DFT results

Q: What does derived from HSE06, and from the study of a defect (r²SCAN+rVV10, against HSE06's band edges) give for Ga_Ge in trigonal Br12 Ge3 Sc2 (P-31m)?
A: The distance from the dopant's acceptor transition level to the nearer of the VBM and CBM is 1.48 eV.